{"formula": "RbSnCl2F", "sg": "Cmcm", "xc": "r2SCAN+rVV10", "volume [Å³ per atom]": 30}